DFT results

According to HSE06 + SOC, the Ga0.6875In0.3125As/ZnTe0.25Se0.75 interface on InP(110) has a valence band offset E_v(Ga0.6875In0.3125As) − E_v(ZnTe0.25Se0.75) of 0.597 eV, a theoretical band gap of Ga0.6875In0.3125As of 0.537 eV and a theoretical band gap of ZnTe0.25Se0.75 of 1.716 eV.